MoPt3 [P6_3/mmc, No. 194] was studied in MS-B86bl, where its unit cell volume (8 atoms) equals 119.9 Å³.